{"formula": "1T-ZrS2", "sg": "P-3m1", "case": "electrons", "xc": "r²SCAN with spin–orbit coupling", "remark": "The undoped crystal's own electrons and holes change the coefficient by 10 μV/K or more up to 10¹⁸ per cm³ at 900 K, and the second set's often at heavier doping and lower temperature too. Those values hang on the gap, and on giving electrons and holes the same relaxation time. r2SCAN usually makes a gap too narrow. HSE06 gives these bands a gap of 1.66 eV", "Seebeck coefficient at 600 K (doping 1e+18 per cm³) [μV/K]": -703, "Seebeck coefficient at 600 K (doping 1e+19 per cm³) [μV/K]": -505, "Seebeck coefficient at 600 K (doping 1e+20 per cm³) [μV/K]": -311, "Seebeck coefficient at 600 K (doping 1e+21 per cm³) [μV/K]": -141}